Calculated properties

Q: What does r2SCAN+rVV10 shifted to the HSE06 gap give for K$_2$Se$_3$Th (C2/m)?
A: The refractive index in the long-wavelength limit is 2.20, the high-frequency dielectric constant is 4.85, the RI at 589 nm is 2.33, the birefringence in the long-wavelength limit is 0.092, the Δn at 589 nm is 0.122 and the Abbe number is 12.

Q: What does r2SCAN shifted to the HSE06 gap give for F$_6$NaRuTl$_2$ (Fm$\bar{3}$m)?
A: The refractive index in the long-wavelength limit is 1.75, the high-frequency dielectric constant is 3.05, the RI at 589 nm is 1.77, the direct optical absorption onset E$_{onset}$ at 1 μm⁻¹ is 4.07 eV, the theoretical absorption onset relative to the band gap is 1.38 eV and the direct optical absorption onset E$_{onset}$ at 10 μm⁻¹ is 6.68 eV.

Q: What does r2SCAN with HSE06 band edges give for the point defect O$_\text{i}$ in α-quartz silicon dioxide (P3$_2$21) (in the growth environment that most promotes this defect)?
A: The ΔH$_f$ (E$_F$ = E$_{VBM}$ + E$_g$/2) is 3.34 eV.

Q: What does r²SCAN give for Fe2WAl (P4/mmm)?
A: The modulus of the aluminum nuclear quadrupole coupling e²Qq/h is 2.64 MHz and the highest zero-field quadrupole resonance frequency of the Al nuclei is 0.791 MHz.

Task: estimate the PET-OMat-S (machine-learned potential) result for GeLaNV (P4/nmm).
Answer: ΔH$_f$ -0.80 eV per atom

Q: What does r2SCAN shifted to the HSE06 gap give for IrK$_2$Na$_2$O$_4$ (P2$_1$/c)?
A: The theoretical absorption onset relative to the band gap is 0.01 eV, the 589 nm absorption coefficient due to k-conserving transitions is 0.00 per μm and the ideal solar conversion efficiency of a 0.5 micron thick PV cell without phonon-assisted absorption is 7.2 %.

Q: What does r2SCAN with HSE06 band edges give for Tl on Pb's site in PbTeO3 (P41)?
A: The (−/+) charge transition level above the VBM is 1.33 eV and the (−/+) charge transition level below the CBM is 2.49 eV.

Task: estimate the r2SCAN+rVV10 with HSE06 band edges result for tetragonal Ba$_2$SnO$_4$ (001) deposited on cubic ZnTe (110).
Answer: VBO (Ba$_2$SnO$_4$ − ZnTe) -2.45 eV and CBO (Ba$_2$SnO$_4$ − ZnTe) -0.0645 eV